DFT results

At the LDA level, CuCdHgAs2O8 in P1 (remark: doubtful: it includes the strain energy of another functional's geometry) shows an E_mix (ref. CuCd2As2O8 and CuHg2As2O8, both P-1) of -5.830 meV/atom.